First-principles data

[MACE-MPA-0 (machine-learned potential)] Cd₄SnTe₅ in R3̄m: conventional cell volume (hexagonal axes) = 889.1 Å³, number of atoms in the cell = 30